First-principles data

Compound	System	Functional	Remark	Result
monoclinic ZrO2	Si-F pair (Si(Zr)–F(i))	r2SCAN meta-GGA	some electrons of Si_Zr–F_i(-3) may be the host's own; Si_Zr–F_i can rearrange into a lower defect	metastable transition level ε(-2/-3) measured from the VBM 4.26 eV
zircon (ZrSiO4)	F-P pair (F(O)–P(Si))	HSE06 hybrid DFT	-	metastable transition level ε(-2/-3) measured from the VBM 6.35 eV; metastable transition level ε(-2/-3) measured down from the CBM 0.11 eV